First-principles data

When the barium strontium bismuth oxide Ba2Sr2Bi2O in I4/mmm is calculated with HSE12+SOC, the unit cell volume is 488.8 Å³ and the number of formula units Z is 2.

When intermetallic Hf2V3Co in R-3m is calculated with optPBE-vdW, the unit cell volume (hexagonal axes) is 281.9 Å³ and the number of formula units Z is 3.

We ran r²SCAN+U on the tungsten molybdenum oxide WMo3O6 in P1 and found that its unit cell volume is 120.3 Å³ and its number of formula units Z is 1.

When Ge2 Mn1 Se1 Te2 in Immm is calculated with PET-OMat-S (machine-learned potential) (remark: not the ground state), the unit cell volume is 299.9 Å³ and the number of formula units Z is 2.